Calculated properties

Task: estimate the r2SCAN meta-GGA result for the 151Eu Mössbauer spectrum of hexagonal close-packed Eu.
Answer: europium isomer shift referenced to EuF$_{3}$ -6.0 mm/s, quadrupolar coupling constant at the Eu nucleus 2.36 mm/s, electric field gradient V$_{zz}$ at Eu 1.88 ×10²¹ V/m² and asymmetry parameter of the electric field gradient at Eu 0.02

Task: estimate the r2SCAN meta-GGA result for the 151Eu Mössbauer spectrum of Ba$_{3}$EuIr$_{2}$O$_{9}$ [No. 15].
Answer: europium isomer shift referenced to EuF$_{3}$ 0.6 mm/s